Simulation summary

Compound; Symmetry; System; Method; Average lateral strain [%]
IrIn6O12; No. 148; -0.5% strain applied along the [0001] axis; DFT (r2SCAN); 0.165